First-principles data

Crystal, Symmetry, Theory, Result
CaCu2SiS4, I-42m, r2SCAN+D4, cell volume V (16 atoms) 308.4 Å³; volume per atom 19.28 Å³
NiAgCuAl5, P3m1, PBEsol, volume of the conventional unit cell (Z = 1) 119.3 Å³
Ti3AlC2, P63/mmc, revPBE+D3, conventional cell volume 145.3 Å³; number of atoms in the cell 12; volume per atom 12.11 Å³
Fe2Co3Mn, P4mm, r2SCAN+rVV10, cell volume 69.88 Å³; number of atoms in the cell 6
Mo3O5, P-1, HSE06, volume of the conventional unit cell 346.2 Å³; number of formula units Z 4
ordered PdBr2.5Cl0.5, Amm2, r2SCAN+rVV10, volume of the unit cell 423.0 Å³; number of atoms in the cell 16; volume per atom 26.44 Å³
MAX-phase Cr2CGe, -, MACE-MPA-0 (machine-learned potential), unit cell volume (8 atoms) 88.15 Å³; volume per atom 11.02 Å³
AgAsSe2, R-3m, r2SCAN+rVV10, "unit cell volume (hexagonal axes, 12 atoms) 253.2 Å³; volume per atom 21.10 Å³"
Li2HfV2O5, C2/m, r2SCAN, unit-cell volume (Z = 2) 191.2 Å³; volume per atom 9.560 Å³
HfCu4Zn, F-43m, revTPSS, volume of the conventional unit cell (24 atoms) 315.4 Å³; volume per atom 13.14 Å³
Hf3Rh, Fm-3m, BEEF-vdW, cell volume V 310.1 Å³; number of atoms in the cell 16
Y8NiGa2, C2/m, r2SCAN, unit-cell volume 584.5 Å³; number of formula units Z 2
SrLa12Ni6, Im-3, r2SCAN, cell volume V (38 atoms) 1149 Å³; volume per atom 30.23 Å³
monoclinic NiP2, -, SevenNet-l3i5 (machine-learned potential), cell volume V (12 atoms) 177.7 Å³
NaGaTe2, I-42d, PBEsol, conventional cell volume (16 atoms) 529.2 Å³
K6O2ClBr, Cmmm, PBEsol, volume of the unit cell 540.7 Å³; number of atoms in the cell 20
Mg2Ti2NbN5, I41/a, r2SCAN, volume of the conventional unit cell (160 atoms) 1586 Å³; volume per atom 9.910 Å³
MgCuZn3, P31, r2SCAN, unit cell volume 658.4 Å³; number of formula units Z 9; volume per atom 14.63 Å³
chlorargyrite (AgCl), -, AM05, unit-cell volume (Z = 4) 165.0 Å³; volume per atom 20.62 Å³
ordered Ba0.25Ca0.75S, Pm-3m, PBEsol, cell volume V 201.9 Å³; number of atoms in the cell 8
Zn2ZrTiO6, R3, PBE, "volume of the unit cell (hexagonal axes, 30 atoms) 340.8 Å³; volume per atom 11.36 Å³"
Hf2Co6C, Fm-3m, PBEsol, cell volume V 404.7 Å³; number of atoms in the cell 36; volume per atom 11.24 Å³
MgFeO3, R-3, SevenNet-l3i5 (machine-learned potential), unit cell volume (hexagonal axes) 313.5 Å³; number of formula units Z 6
Sc2ZnSnO6, P-6m2, PBEsol, cell volume V (10 atoms) 120.5 Å³